Simulation summary

| crystal | symmetry | theory | result |
|---|---|---|---|
| Sn2VBr6 | P21/c | r²SCAN+U+rVV10 | T$_{C}$ 1.3 K; MFA critical temperature T$_{c}$ 1.8 K; Weiss temperature θ$_{W}$ 1.8 K; magnon bandwidth W 0.48 meV; magnon stiffness constant D 2.3 meV Å²; exchange stiffness coefficient 0.01 pJ/m |
| tetragonal VRuPt$_{2}$ | P4/mmm | r²SCAN | T$_{C}$ 466 K; MFA critical temperature T$_{c}$ 575 K; Weiss temperature θ$_{W}$ 575 K; magnon bandwidth W 421 meV |